Task: estimate the r2SCAN meta-GGA result for As₂BaCu₂Sr (P3̄m1, no. 164).
Answer: plasma frequency 0.71 eV, root-mean-square Fermi velocity 2.77 ×10⁵ m/s, resistivity–mean free path product (ρλ) 313 ×10⁻¹⁶ Ω m², smallest intraband plasma frequency 0.35 eV, largest principal plasma frequency 0.83 eV and ρ0λ along the best axis 238 ×10⁻¹⁶ Ω m²

Q: What does r2SCAN meta-GGA give for half-Heusler BiCuMg?
A: The plasma frequency is 3.37 eV, the root-mean-square Fermi velocity is 7.89 ×10⁵ m/s and the resistivity–mean free path product (ρλ) is 35.0 ×10⁻¹⁶ Ω m².

Q: What does r2SCAN+U give for Fe₂O₉RhSr₃ (P4/mmm, no. 123)?
A: The plasma frequency is 3.19 eV, the root-mean-square Fermi velocity is 4.93 ×10⁵ m/s, the resistivity–mean free path product (ρλ) is 25.2 ×10⁻¹⁶ Ω m², the smallest intraband plasma frequency is 1.64 eV, the largest principal plasma frequency is 3.73 eV and the ρ0λ along the best axis is 18.4 ×10⁻¹⁶ Ω m².

Task: estimate the r2SCAN meta-GGA result for ZrAgAu2 (Pmmn).
Answer: plasma frequency 4.46 eV, root-mean-square Fermi velocity 5.20 ×10⁵ m/s, resistivity–mean free path product (ρλ) 13.8 ×10⁻¹⁶ Ω m², smallest intraband plasma frequency 3.75 eV, largest principal plasma frequency 5.29 eV and ρ0λ along the best axis 9.78 ×10⁻¹⁶ Ω m²